Compound  Space group  System  observed  Method  Remark  Result
Ti2Pt2Ni2InAl  P-4m2  -0.5% uniaxial strain along [001]  -  SevenNet-0 (machine-learned potential)  -  lowest optical phonon frequency at Γ (imaginary shown as negative) -52.29 1/cm
Sc2Ru5GaSi2  P4/mbm  Ir at infinite dilution  -  DFT (r2SCAN)  it replaces Ru; with a chemical potential of -0.24 eV for the replaced atom  solution energy relative to the elemental solute -0.97 eV
ZrRhAu2  I4/mmm  -  -  DFT (r2SCAN)  -  interband ε_2 at 3 eV 39; interband ε_2 at 5 eV 8.0
ZnSe (110) covered by Cr3Si  -  -  -  r2SCAN with HSE06 band edges  this method failed a lab check: a barrier's change between two contacts on one III–V crystal; this method failed a lab check: a barrier's change between two nitrides or other such compounds on Si or Ge  E_c − E_F at the interface 0.910 eV; E_F − E_v at the interface 1.38 eV
BAs (001) covered by In  -  -  -  r2SCAN with HSE06 band edges  this method failed a lab check: a barrier's change between two contacts on one III–V crystal; this method failed a lab check: a barrier's change between two nitrides or other such compounds on Si or Ge  E_c − E_F at the interface 1.31 eV; E_F − E_v at the interface 0.45 eV
Ag2CdGeTe2Se2  C2  nitrogen at the tellurium position  -  r2SCAN+rVV10 with HSE06 band edges  -  transition level ε(0/−) measured from the VBM 0.05 eV; transition level ε(0/−) measured down from the CBM 0.74 eV
O-Ta glass (28.6 at.% Ta, balance O)  -  carbon at the oxygen position, mean over sites  -  hybrid DFT (HSE06)  this method missed its lab check; a learned potential made the glass  ε_vert(+1→+2) − E_VBM 1.98 eV; vertical transition level (+1 → +2), depth below the conduction band minimum 2.91 eV; ε_vert(+1→0) − E_VBM 4.48 eV; vertical transition level (+1 → 0), depth below the conduction band minimum 0.40 eV; ε_vert(0→+1) − E_VBM 2.11 eV; vertical transition level (0 → +1), depth below the conduction band minimum 2.77 eV
Ba(N3)2  P21/m  -  formation enthalpy -22.2 kJ/mol (298 K)  r2SCANh  -  formation enthalpy -0.2 eV atom⁻¹